According to HSE, an Ag_{Li} center in LiIrSn4 (Fmmm, #69) (substitution level 1/4) (remark: doubtful: it includes the strain energy of another functional's geometry) has an energy of substitution of 1.29 eV.
At the r²SCAN level, a Ti_{Mn} center in V3MnGa2C2 (P3m1, #156) (substitution level 1/4) shows an energy of substitution of -0.96 eV.
According to GGA-PBEsol, a Si_{As} center (site 4 of 4) in GaAl4PAs4 (P1, #1) (substitution level 1/12) (remark: doubtful) has an energy of substitution of 2.06 eV.
At the DFT-LDA level, a N_{C} center (site 2 of 5) in SnSi4C5 (Cm, #8) (substitution level 1/15) (remark: doubtful: it includes the strain energy of another functional's geometry) shows an energy of substitution of -1.08 eV.
According to HSE, a Ru_{W} center in tungsten diarsenide (WAs2) (C2/m, #12) (substitution level 1/12) (remark: doubtful: it includes the strain energy of another functional's geometry) has an energy of substitution of -0.38 eV.
At the r²SCAN level, a Pb_{Si} center in PtGaSi (F-43m, #216) (substitution level 1/8) shows an energy of substitution of 1.16 eV.
According to GGA-PBEsol, In substituting for Hg in HgF2 (Fm-3m) (1 in 16) has an energy of substitution of -3.97 eV.
At the HSE level, As substituting for Ge (site 9 of 11) in SnGe11 (P1) (1 in 33) shows an energy of substitution of 0.70 eV.
According to GGA-PBEsol, a Sc_{Cd} center in cadmium cyanamide (CdCN2) (R-3m, #166) (substitution level 1/13) (remark: doubtful) has an energy of substitution of -3.40 eV.
At the r²SCAN+rVV10 level, a Mn_{Cu} center in BeCu2SiTe4 (I-42m, #121) (substitution level 1/8) shows an energy of substitution of 0.17 eV.
According to GGA-PBEsol, Ti substituting for Ta (site 1 of 2) in Ta3AlB8 (P6/mmm) (1 in 12) has an energy of substitution of -1.59 eV.
According to PET-OMAD-S+D3(BJ) (machine-learned potential), a Si_{P} center (next to 3 Nb and 3 Ta) in Ta2Nb4As3P3 (C2, #5) (substitution level 1/9) has an energy of substitution of 1.39 eV.
At the r²SCAN level, a Mo_{Mn} center in Heusler MnFe2Al (Fm-3m, #225) (substitution level 1/8) (remark: not the ground state; doubtful) shows an energy of substitution of 0.23 eV.
At the MACE-MPA-0 (machine-learned potential) level, a Pd_{Pt} center in Ta4Pt (I4/m, #87) (substitution level 1/5) shows an energy of substitution of 0.82 eV.
According to HSE, an O_{S} center in Li2CuAsS4 (I-42m, #121) (substitution level 1/20) has an energy of substitution of -1.71 eV.
At the GGA-PBEsol level, a Sn_{Ga} center in YPdGa2 (Cmcm, #63) (substitution level 1/16) shows an energy of substitution of 0.11 eV.